Simulation summary

Formula; Space group; Case; Theory; Remark; Result
In2GaAsSb2; P-4m2; -; r²SCAN; -; "unit cell dimension a 4.428 Å; unit-cell parameter c 18.86 Å; density 5.551 g/cm³; average nearest-neighbor distance ⟨dNN⟩ 2.682 Å"
SnCu2Sc2; P4/mbm, No. 127; -; r²SCAN; -; mean atomic volume 17.8 Å3/atom
Al4Sr3Si2; C2/m, No. 12; -; r²SCAN; -; "Sr 4d contribution to N(EF) in states per eV per Sr atom 0.46; Al 3p contribution to N(EF) in states per eV per Al atom 0.24; Si 3p contribution to N(EF) in states per eV per Si atom 0.15"
Ga5Ru3Sc2; C2/c, No. 15; -; r²SCAN; -; "mean Bader basin volume V_Bader of Sc 11.3 Å³; mean Bader basin volume V_Bader of Ru 19.9 Å³; mean Bader basin volume V_Bader of Ga 15.5 Å³"
MnSr2O2Cl2; I4/mmm, No. 139; +1.6% [001] uniaxial strain; GGA-PBEsol; -; "density of electronic states g(E) within roughly 0.2 eV on either side of the Fermi level 0.322 states/eV per atom; spin polarization near EF -71.46 %; maximum local spin moment 3.474 μB; E_strained − E_unstrained 0.810 meV/atom; uniaxial stress (tension positive) 0.898 GPa"
ScNiGa2 in contact with Si(111); -; -; r²SCAN with HSE06 band edges; this method failed its lab check; "Schottky barrier height for electrons 0.33 eV; Schottky barrier height for holes 0.79 eV"
GaZnF6; R-3, No. 148; -; r²SCAN; -; "opposite-spin valence band edge below the VBM 0.26 eV; absolute difference between majority- and minority-spin CBM energies 6.27 eV"
HgCdTe2; Pmn21; La on Hg's site; r²SCAN+rVV10 with HSE06 band edges; -; "(+/0) thermodynamic transition level above the valence band edge 0.71 eV; (+/0) thermodynamic transition level below the conduction band edge 0.00 eV"